DFT results

Cr on CdTe(001) by r2SCAN with HSE06 band edges (remark: this method failed a lab check: a barrier's change between two contacts on one III–V crystal; this method failed a lab check: a barrier's change between two nitrides or other such compounds on Si or Ge) -> electron barrier 0.21 eV, hole barrier 1.04 eV; vs expt.: Cr on CdTe: Schottky barrier for holes 0.99 eV (single crystal, p-type, stoichiometric surface, cleaved or hydrogen heat treated)
BaVCl₆ (R3̄, #148) by GAM -> magnetic moment 0.1 μB per atom
Sc₆CoSb₂ (P6̄2m, #189) by r2SCAN meta-GGA -> mean Bader charge (Sc) 1.29 e, mean Bader charge (Co) -3.35 e, mean Bader charge (Sb) -2.19 e
hexagonal MnInO₃ (P6₃cm, #185), 300 K by r2SCAN+U -> lattice thermal conductivity within one 100 nm grain (a) 3.6 W/(m K), lattice thermal conductivity within one 100 nm grain (b) 3.6 W/(m K), lattice thermal conductivity within one 100 nm grain (c) 4.8 W/(m K)
β-Al1.5Ga0.5O3/β-Al1.25Ga0.75O3 on β-Al1.5Ga0.5O3(010) by a dielectric-dependent hybrid with spin–orbit coupling (remark: this method failed a lab check: barrier for holes) -> hole barrier from the first layer into the second -0.069 eV
ordered Ba₀.₅Ca₀.₅Br₂ (P2/c, #13) by r2SCAN+rVV10 -> volume 35 Å³ per atom
BaCaZnSb₂ (Cmc2₁, #36) by DFT (PBEsol) -> lowest optical phonon at the zone centre (negative if imaginary) 49.70 cm⁻¹
SrAg₂FeF₈ (P2/m, #10) by r2SCAN+U -> mean spins with what they induce (Ag) 0.50 μB, mean spins with what they induce (Fe) 5 μB
CdCN₂ (R3̄m, #166), Co incorporated on the Cd sublattice by r2SCAN with HSE06 band edges -> zero phonon line (hole capture at charge -1) 2.88 eV, relaxation energy (hole capture at charge -1) 0.47 eV, mean phonon energy (hole capture at charge -1) 117 meV, emission peak if radiative (hole capture at charge -1) 2.41 eV
SrZrSi₂O₇ (P2₁/c, #14), 300 K by r2SCAN meta-GGA -> lattice thermal conductivity 3.2 W/(m K), isotopically pure lattice thermal conductivity 3.2 W/(m K), lattice thermal conductivity in 100 nm grains 2.3 W/(m K), lattice thermal diffusivity 1.5 mm²/s, isochoric heat capacity 2.12 MJ/(m³ K), heat capacity weighted anharmonic linewidth percent of frequency 1.9
RaPb₂P₂ (R3̄m, #166) by r2SCAN+rVV10 -> gap slope with pressure 24.5 meV/GPa, calculated gap slope with log volume -0.88 eV, calculated least direct gap slope with log volume -0.88 eV, hydrostatic bulk modulus 35.9 GPa
LaRhGe₃ (I4mm, #107) by r2SCAN meta-GGA -> interband ε2 (0.5 eV) 33, interband ε2 (0.75 eV) 32, interband ε2 (1 eV) 28, interband ε2 (1.25 eV) 26, interband ε2 (1.5 eV) 36, interband ε2 (2 eV) 22